Calculations on CuAu-ordered copper aluminum diselenide (CuAlSe2) with GGA-PBEsol yield a lowest zone-centre optic mode frequency (negative when imaginary) of 66.48 cm-1, a directionally averaged linear coefficient of thermal expansion (CTE) at 300 K of 6.143 ×10⁻⁶ K⁻¹, a Gruneisen gamma at 300 K of 0.760, an isobaric heat capacity at 300 K of 92.28 J/(mol K) and an entropy at 298.15 K of 134.00 J/(mol K).
Calculations on Ti2MoGa (P4/mmm) with PET-OMAD-S (machine-learned potential) yield a lowest zone-centre optic mode frequency (negative when imaginary) of 164.2 cm-1, a directionally averaged linear coefficient of thermal expansion (CTE) at 300 K of 9.311 ×10⁻⁶ K⁻¹, a Gruneisen gamma at 300 K of 1.566, an isobaric heat capacity at 300 K of 93.32 J/(mol K) and an entropy at 298.15 K of 114.16 J/(mol K).
Calculations on CaCl2 (Pbcn) with GGA-PBEsol yield a lowest zone-centre optic mode frequency (negative when imaginary) of 42.92 cm-1, a Gruneisen gamma at 300 K of 0.830, an isobaric heat capacity at 300 K of 71.58 J/(mol K) and an entropy at 298.15 K of 110.13 J/(mol K). Experimentally, CaCl2 (Pnnm) has a heat capacity of 72.59 J/(mol K) and a standard entropy of 104.6 J/(mol K).
Calculations on Rh2Ru (Immm) with GGA-PBEsol yield a lowest zone-centre optic mode frequency (negative when imaginary) of 160.3 cm-1, a directionally averaged linear coefficient of thermal expansion (CTE) at 300 K of 7.239 ×10⁻⁶ K⁻¹, a Gruneisen gamma at 300 K of 2.305, an isobaric heat capacity at 300 K of 73.11 J/(mol K) and an entropy at 298.15 K of 89.88 J/(mol K).
With r2SCAN meta-GGA, we obtain for chalcopyrite BeGeN2 a lowest zone-centre optic mode frequency (negative when imaginary) of 267.3 cm-1, a directionally averaged linear coefficient of thermal expansion (CTE) at 300 K of 3.686 ×10⁻⁶ K⁻¹, a Gruneisen gamma at 300 K of 0.868, an isobaric heat capacity at 300 K of 58.76 J/(mol K) and an entropy at 298.15 K of 41.20 J/(mol K).
Calculations on Pb4S3Se (P4/mmm) with GGA-PBEsol yield a lowest zone-centre optic mode frequency (negative when imaginary) of 30.16 cm-1, a directionally averaged linear coefficient of thermal expansion (CTE) at 300 K of 20.41 ×10⁻⁶ K⁻¹, a linear thermal expansion coefficient perpendicular to the c axis at 300 K of 17.38 ×10⁻⁶ K⁻¹, a linear thermal expansivity along c at 300 K of 26.47 ×10⁻⁶ K⁻¹, a Gruneisen gamma at 300 K of 2.346 and an isobaric heat capacity at 300 K of 202.48 J/(mol K).
With GGA-PBEsol, we obtain for Mg3CaO4 (Pmmm) a lowest zone-centre optic mode frequency (negative when imaginary) of 156.6 cm-1, a directionally averaged linear coefficient of thermal expansion (CTE) at 300 K of 12.58 ×10⁻⁶ K⁻¹, a Gruneisen gamma at 300 K of 1.757, an isobaric heat capacity at 300 K of 160.16 J/(mol K) and an entropy at 298.15 K of 133.60 J/(mol K).
Calculations on Mg3SnSe4 (Cmmm) with GGA-PBEsol yield a lowest zone-centre optic mode frequency (negative when imaginary) of 64.06 cm-1, a directionally averaged linear coefficient of thermal expansion (CTE) at 300 K of 18.08 ×10⁻⁶ K⁻¹, a Gruneisen gamma at 300 K of 1.877, an isobaric heat capacity at 300 K of 196.96 J/(mol K) and an entropy at 298.15 K of 296.96 J/(mol K).
With PET-OMAD-S (machine-learned potential), we obtain for CsAuS (Cmcm) a lowest zone-centre optic mode frequency (negative when imaginary) of 29.83 cm-1, a directionally averaged linear coefficient of thermal expansion (CTE) at 300 K of 39.86 ×10⁻⁶ K⁻¹, a Gruneisen gamma at 300 K of 1.389, an isobaric heat capacity at 300 K of 74.79 J/(mol K) and an entropy at 298.15 K of 148.71 J/(mol K).
With GGA-PBEsol, we obtain for Sc2TiB6 (P6/mmm) a lowest zone-centre optic mode frequency (negative when imaginary) of 301.5 cm-1, a directionally averaged linear coefficient of thermal expansion (CTE) at 300 K of 5.372 ×10⁻⁶ K⁻¹, a Gruneisen gamma at 300 K of 1.262, an isobaric heat capacity at 300 K of 141.57 J/(mol K) and an entropy at 298.15 K of 92.97 J/(mol K).
With r2SCAN meta-GGA, we obtain for Ba2OTe (P4/nmm) a lowest zone-centre optic mode frequency (negative when imaginary) of 36.53 cm-1, a directionally averaged linear coefficient of thermal expansion (CTE) at 300 K of 14.40 ×10⁻⁶ K⁻¹, a linear thermal expansion coefficient perpendicular to the c axis at 300 K of 16.02 ×10⁻⁶ K⁻¹, a linear thermal expansivity along c at 300 K of 11.17 ×10⁻⁶ K⁻¹, a Gruneisen gamma at 300 K of 1.353 and an isobaric heat capacity at 300 K of 96.80 J/(mol K).
With r2SCAN meta-GGA, we obtain for VSe (P-6m2) a lowest zone-centre optic mode frequency (negative when imaginary) of 294.2 cm-1, a directionally averaged linear coefficient of thermal expansion (CTE) at 300 K of 10.13 ×10⁻⁶ K⁻¹, a linear thermal expansion coefficient perpendicular to the c axis at 300 K of 9.989 ×10⁻⁶ K⁻¹, a linear thermal expansivity along c at 300 K of 10.43 ×10⁻⁶ K⁻¹, a Gruneisen gamma at 300 K of 1.727 and an isobaric heat capacity at 300 K of 47.32 J/(mol K).
With GGA-PBEsol, we obtain for LaRu2As2 (I4/mmm) a lowest zone-centre optic mode frequency (negative when imaginary) of 97.34 cm-1, a directionally averaged linear coefficient of thermal expansion (CTE) at 300 K of 16.39 ×10⁻⁶ K⁻¹, a Gruneisen gamma at 300 K of 2.291, an isobaric heat capacity at 300 K of 123.00 J/(mol K) and an entropy at 298.15 K of 174.80 J/(mol K).
With r2SCAN meta-GGA, we obtain for MgCu2GeTe4 (I-42m) a lowest zone-centre optic mode frequency (negative when imaginary) of 49.71 cm-1, a directionally averaged linear coefficient of thermal expansion (CTE) at 300 K of 8.807 ×10⁻⁶ K⁻¹, a Gruneisen gamma at 300 K of 0.950, an isobaric heat capacity at 300 K of 192.48 J/(mol K) and an entropy at 298.15 K of 321.76 J/(mol K).
Calculations on TiZrB4 (P6/mmm) with PET-OMAD-S (machine-learned potential) yield a lowest zone-centre optic mode frequency (negative when imaginary) of 248.1 cm-1, a directionally averaged linear coefficient of thermal expansion (CTE) at 300 K of 5.765 ×10⁻⁶ K⁻¹, a linear thermal expansion coefficient perpendicular to the c axis at 300 K of 3.694 ×10⁻⁶ K⁻¹, a linear thermal expansivity along c at 300 K of 9.906 ×10⁻⁶ K⁻¹, a Gruneisen gamma at 300 K of 1.365 and an isobaric heat capacity at 300 K of 94.38 J/(mol K).
With GGA-PBEsol, we obtain for In3BN2P2 (P-4m2) a lowest zone-centre optic mode frequency (negative when imaginary) of 67.91 cm-1, a directionally averaged linear coefficient of thermal expansion (CTE) at 300 K of 4.071 ×10⁻⁶ K⁻¹, a Gruneisen gamma at 300 K of 0.698, an isobaric heat capacity at 300 K of 160.96 J/(mol K) and an entropy at 298.15 K of 184.40 J/(mol K).